{"compound": "Co3Cu6Ag2Au2Al6", "space_group": "I4/mmm, tetragonal", "method": "DFT (r2SCAN)", "remark": "the magnetic order is undecided", "net magnetic moment [μB per formula unit]": 0.70}
{"compound": "Hf3Mn3GaSb2", "space_group": "P-62m, hexagonal", "method": "rev-vdW-DF2", "remark": "another spin order may be lower", "magnetic moment [μB/formula unit]": 7.36}
{"compound": "Y4TlS2", "space_group": "Cmcm, orthorhombic", "method": "DFT (r2SCAN)", "total spin moment per formula unit [μB]": 0.00}
{"compound": "CsAg2AuTe2", "space_group": "C2/m, monoclinic", "method": "DFT (r2SCAN)", "total magnetic moment [μB per formula unit]": 0.00}
{"compound": "W3Ni3BP2", "space_group": "P-6, hexagonal", "method": "DFT (r2SCAN)", "magnetic moment [μB per formula unit]": 0.00}
{"compound": "NiPt5", "space_group": "C2/m, monoclinic", "method": "DFT (r2SCAN)", "magnetic moment [μB per formula unit]": 2.97}
{"compound": "LiPdAuZn", "space_group": "I4/mmm, tetragonal", "method": "r²SCAN+rVV10", "total spin moment [μB per formula unit]": 0.00}
{"compound": "Sc5MgSi", "space_group": "C2/m, monoclinic", "method": "DFT (r2SCAN)", "remark": "the magnetic order is undecided", "magnetic moment [μB per formula unit]": 0.00}
{"compound": "Mn5AlSi4", "space_group": "P4/mmm, tetragonal", "method": "DFT (r2SCAN)", "remark": "another spin order may be lower", "magnetic moment [μB per formula unit]": 6.65}
{"compound": "Ba2ZrRuO6", "space_group": "C2/m", "method": "DFT (r2SCAN)", "remark": "another spin order may be lower", "net magnetic moment [μB per formula unit]": 2.00}
{"compound": "Cd3MnTe4", "space_group": "Pmn2_1, orthorhombic", "method": "hybrid DFT (HSE06)", "magnetic moment [μB per formula unit]": 0.00}
{"compound": "YZn2Al", "space_group": "Fm-3m, cubic", "method": "DFT (r2SCAN)", "total magnetic moment [μB/formula unit]": 0.00}